At the rigid-ion Morse (force field) level, ilmenite-type CoTiO3 shows a conventional cell volume (hexagonal axes, Z = 6) of 318.1 Å³ and a volume per atom of 10.60 Å³.

According to rev-vdW-DF2, Al2B2N3P (Pmm2) has a volume of the unit cell of 103.1 Å³ and a number of formula units Z of 1.

According to r²SCAN+rVV10, YAl2AsSe6 (P1) has a unit cell volume of 272.0 Å³, a number of formula units Z of 1 and a volume per atom of 27.20 Å³.

At the PBE+U level, Li6Ti2VF18 (P-3) shows a volume of the conventional unit cell of 300.5 Å³, a number of formula units Z of 1 and a volume per atom of 11.13 Å³.

According to r²SCAN, La2NiCu (P21/m) has a unit cell volume of 192.4 Å³ and a number of formula units Z of 2.

According to r²SCAN, MgHfPt2Sb2 (I-42d) has a cell volume (24 atoms) of 509.3 Å³.

At the HSE level, cubic GeTe (Fm-3m) shows a unit-cell volume of 211.1 Å³ and a number of formula units Z of 4.

At the r²SCAN+rVV10 level, In2Ge2O5 (P-3m1) shows a unit-cell volume (Z = 1) of 119.6 Å³.